| Formula | Space group | Case | Method | Remark | Result |
|---|---|---|---|---|---|
| Ta5NbW6 | Immm | - | r²SCAN | - | DOS at EF with SOC 0.77 per eV per atom; binding energy per atom relative to free atoms (SOC included) 7.54 eV per atom |
| tetragonal Ge₃LaRh | I4mm | on the lattice of LaCoGe3 | r²SCAN | - | lowest ω_opt(Γ) (< 0 if imaginary) 113.1 cm^-1 |
| monoclinic LiNa₄O₆Os | C2/m | - | r²SCAN | - | average electron effective mass 5.20 m_e |
| P-3m1 Pr2O3(01-11) on Cmc21 Si2N2O(100) | - | - | r2SCAN+rVV10 with HSE06 band edges | 4f levels left out | VBM of the film relative to the substrate -0.0546 eV; CBM of the film relative to the substrate -1.51 eV |
| α-quartz-type gallium arsenate | P3₁21 | - | r²SCAN | - | vibrational frequency with the highest IR intensity 848 cm^-1; band strength A of the most intense IR absorption 1189 km/mol; total integrated IR intensity 3373 km/mol; frequency of the highest polar LO mode 963 cm^-1 |
| trigonal Fe₂HfO₉Sr₃ | P3̄m1 | - | r2SCAN+U | - | absolute local spin moment on Fe including SOC 3.49 μB; net spin magnetic moment including spin–orbit interaction 8.00 μB per formula unit |
| tetragonal BaDy₂O₅Pd | P4/mbm | - | r²SCAN | - | mean force-constant self-term for Ba 95 N/m; mean force-constant self-term for Dy 220 N/m; mean force-constant self-term for Pd 404 N/m; mean force-constant self-term for O 171 N/m |
| orthorhombic Al₃As₂BSb₂ | Cmm2 | - | RPA@r2SCAN | - | heat of formation -0.20 eV per atom |
| rhombohedral Br₆Ca₂Pu | R3̄ | - | HSE | - | computed VBM–CBM gap 1.73 eV |
| monoclinic CuSScSe | C2/m | - | r²SCAN | without LO-TO splitting | ω_max(Γ) 312 cm^-1 |
| triclinic Ca₄K₂O₁₆Si₄U | P1̄ | - | r²SCAN | - | C24 11.8 GPa; C25 6.6 GPa; C26 5.3 GPa; C34 1.3 GPa; C35 -4.2 GPa; C36 7.6 GPa |
| CsHI3 | P-1 | - | r2SCAN+rVV10 | - | average Bader volume per Cs atom 39.8 Å^3; average Bader volume per H atom 5.8 Å^3; average Bader volume per I atom 50.7 Å^3 |
| tetragonal Cs₂Cu₂Se₄Ti | P4₂/mcm | - | HSE | - | computed smallest valence-to-conduction band separation at the same k-point 2.68 eV; computed band gap including spin-orbit coupling 2.23 eV |
| hexagonal CsVCl₃ (cesium vanadium trichloride) | P6₃/mmc | - | GW (G0W0@r2SCAN) | - | computed smallest valence-to-conduction band separation at the same k-point 4.60 eV; computed band gap including spin-orbit coupling 4.58 eV; Z(VBM) 0.73; renormalisation factor Z at the conduction-band minimum 0.73 |
| monoclinic BiNa₅O₅ | C2/m | - | HSE | - | computed Eg^dir 2.607 eV |
| rhombohedral MgRh₄Sc₂Y | R3̄m | - | r²SCAN | - | Vzz(Mg) -0.23 ×10²¹ V/m²; EFG asymmetry parameter η at the Mg site 0.00; Mg quadrupolar coupling constant CQ (absolute value) 1.12 MHz; highest nuclear quadrupole resonance frequency of magnesium 0.336 MHz |